Computed values

According to DFT-r2SCAN, O1-CoO2 in P-3m1, no. 164 has a total spin moment per formula unit of 0.00 μB.

According to HSE06+D3, BiOF2 in P-1 has a total spin moment per formula unit of 0.00 μB.

According to DFT-r2SCAN, WP in P-6m2, no. 187 has a magnetic moment of 0.00 μB per formula unit.

At the r2SCAN+U level, K2NiFeO4 in I-4 shows a total magnetic moment per formula unit of 2.0 μB.

At the DFT-r2SCAN level, Pt2NiPa in Cmcm, no. 63 shows a net magnetic moment of 0.00 μB per formula unit.

At the DFT-r2SCAN level, CaI2 in Pbcn, no. 60 shows a total magnetic moment of 0.00 μB/formula unit.

At the DFT-r2SCAN level, VMnY2O6 in P21/c, no. 14 (remark: another spin order may be lower) shows a net magnetisation of 6.0 μB per formula unit.

According to r2SCAN+U+rVV10, WVRbCl6 in Cm, no. 8 has a net moment of 0.00 μB/formula unit.